Simulation summary

L12 Ni3Fe in Pm-3m by PET-OMat-S (machine-learned potential) -> cell volume 44.03 Å³, number of atoms in the cell 4